Computed values

LiMgTl in P6<sub>3</sub>/mmc by DFT-r2SCAN → asymmetry parameter of the electric field gradient at Tl 0.00
HfPt<sub>5</sub>Ge in P4/mmm by DFT-r2SCAN → asymmetry parameter of the electric field gradient at Hf 0.00, principal EFG component V<sub>zz</sub> at the Ge site 2.44 ×10²¹ V/m², asymmetry parameter of the electric field gradient at Ge 0.00
Li2RuBr6 in P-31m by r2SCAN+rVV10 → asymmetry parameter of the electric field gradient at Br 0.26, modulus of the bromine nuclear quadrupole coupling e²Qq/h 265 MHz, frequency of the uppermost Br NQR line 134 MHz
CsLi2LaI6 in R-3 by r2SCAN+rVV10 → asymmetry parameter of the electric field gradient at La 0.00, modulus of the lanthanum nuclear quadrupole coupling e²Qq/h 9.13 MHz, frequency of the uppermost La NQR line 1.96 MHz, principal EFG component V<sub>zz</sub> at the I site 4.78 ×10²¹ V/m², asymmetry parameter of the electric field gradient at I 0.20, modulus of the iodine nuclear quadrupole coupling e²Qq/h 79.5 MHz
BaCa<sub>2</sub>Cu in P4/mmm by DFT-r2SCAN → asymmetry parameter of the electric field gradient at Ba 0.00, asymmetry parameter of the electric field gradient at Ca 0.00